Crystal & Symmetry & Method & Result \\
\hline
Ni₃Cu₃In₂ & Pmmm & r²SCAN & E_hull 73 meV per atom; cohesive energy per atom 3.84 eV atom⁻¹; electronic density of states at the Fermi level N(EF) 0.34 per eV per atom; band value of the electronic specific heat coefficient 6.32 mJ/(mol K²); mass density 9.44 g cm⁻³ \\
Ti₄CrMn₅ & P4/mmm & r²SCAN & E_hull 11 meV per atom; cohesive energy per atom 3.94 eV atom⁻¹; electronic density of states at the Fermi level N(EF) 0.82 per eV per atom; band value of the electronic specific heat coefficient 19.3 mJ/(mol K²); mass density 6.17 g cm⁻³ \\
Ba2Bi2O5 & P4/mmm & r²SCAN & E_hull 94 meV per atom; cohesive energy per atom 4.54 eV atom⁻¹; electronic density of states at the Fermi level N(EF) 0.05 per eV per atom; band value of the electronic specific heat coefficient 1.08 mJ/(mol K²); mass density 7.90 g cm⁻³; SOC-corrected formation energy -1.905 eV atom⁻¹ \\
Ni₂CuAl₃ & P4/mmm & r²SCAN & E_hull 13 meV per atom; cohesive energy per atom 4.54 eV atom⁻¹; electronic density of states at the Fermi level N(EF) 0.30 per eV per atom; band value of the electronic specific heat coefficient 4.32 mJ/(mol K²); mass density 5.99 g cm⁻³ \\
ordered CaZn₂In₁.₅Ga₀.₅ & P4̄m2 & r²SCAN & E_hull 83 meV per atom; cohesive energy per atom 2.32 eV atom⁻¹; electronic density of states at the Fermi level N(EF) 0.36 per eV per atom; band value of the electronic specific heat coefficient 4.25 mJ/(mol K²); mass density 5.80 g cm⁻³ \\
Zr₂Ti₄In₃ & C2/m & r²SCAN & E_hull 82 meV per atom; cohesive energy per atom 4.35 eV atom⁻¹; electronic density of states at the Fermi level N(EF) 0.59 per eV per atom; band value of the electronic specific heat coefficient 12.51 mJ/(mol K²); mass density 6.58 g cm⁻³ \\
Ag₂SnAsTe₄ & P2/m & r²SCAN+rVV10 & E_hull 21 meV per atom; cohesive energy per atom 2.96 eV atom⁻¹; electronic density of states at the Fermi level N(EF) 0.20 per eV per atom; band value of the electronic specific heat coefficient 3.84 mJ/(mol K²); mass density 7.29 g cm⁻³; SOC-corrected formation energy -0.093 eV atom⁻¹ \\
LaFe2As2 & I4/mmm & r²SCAN & E_hull 57 meV per atom; cohesive energy per atom 4.52 eV atom⁻¹; electronic density of states at the Fermi level N(EF) 0.33 per eV per atom; band value of the electronic specific heat coefficient 3.90 mJ/(mol K²); mass density 7.03 g cm⁻³ \\
Ca₂Ga₃Si & Cm & r²SCAN & E_hull 89 meV per atom; cohesive energy per atom 3.38 eV atom⁻¹; electronic density of states at the Fermi level N(EF) 0.34 per eV per atom; band value of the electronic specific heat coefficient 4.80 mJ/(mol K²); mass density 4.23 g cm⁻³ \\
La₂AgAu & Pmc2₁ & r²SCAN & E_hull 0.0 meV per atom; cohesive energy per atom 4.12 eV atom⁻¹; electronic density of states at the Fermi level N(EF) 0.62 per eV per atom; band value of the electronic specific heat coefficient 5.80 mJ/(mol K²); mass density 8.61 g cm⁻³; SOC-corrected formation energy -0.602 eV atom⁻¹ \\
NbCu₂Zn & P4/mmm & r²SCAN & E_hull 69 meV per atom; cohesive energy per atom 3.95 eV atom⁻¹; electronic density of states at the Fermi level N(EF) 0.60 per eV per atom; band value of the electronic specific heat coefficient 5.68 mJ/(mol K²); mass density 8.70 g cm⁻³ \\
NiPd3Ge2 & Ibam & r²SCAN & E_hull 38 meV per atom; cohesive energy per atom 4.56 eV atom⁻¹; electronic density of states at the Fermi level N(EF) 0.16 per eV per atom; band value of the electronic specific heat coefficient 2.28 mJ/(mol K²); mass density 9.98 g cm⁻³ \\
La₂RhIrGa₄ & Amm2 & r²SCAN & E_hull 52 meV per atom; cohesive energy per atom 4.77 eV atom⁻¹; electronic density of states at the Fermi level N(EF) 0.62 per eV per atom; band value of the electronic specific heat coefficient 11.76 mJ/(mol K²); mass density 8.73 g cm⁻³; SOC-corrected formation energy -0.797 eV atom⁻¹ \\
BaIrAl₉ & P6₃/mmc & r²SCAN & E_hull 0.0 meV per atom; cohesive energy per atom 4.18 eV atom⁻¹; electronic density of states at the Fermi level N(EF) 0.36 per eV per atom; band value of the electronic specific heat coefficient 9.5 mJ/(mol K²); mass density 4.56 g cm⁻³; SOC-corrected formation energy -0.403 eV atom⁻¹ \\
Y₃PdPt₂ & Cmmm & r²SCAN & E_hull 59 meV per atom; cohesive energy per atom 5.80 eV atom⁻¹; electronic density of states at the Fermi level N(EF) 0.53 per eV per atom; band value of the electronic specific heat coefficient 7.56 mJ/(mol K²); mass density 9.97 g cm⁻³; SOC-corrected formation energy -1.134 eV atom⁻¹ \\
GeMoO₂ & P2/c & r²SCAN+U & E_hull 210 meV per atom; electronic density of states at the Fermi level N(EF) 0.14 per eV per atom; band value of the electronic specific heat coefficient 1.32 mJ/(mol K²); mass density 6.15 g cm⁻³ \\